DFT results

Within r2SCAN+rVV10, C₃₄H₃₀N₄O₁₂ [#2] is found to have a cell volume per atom of 9.3 Å³/atom.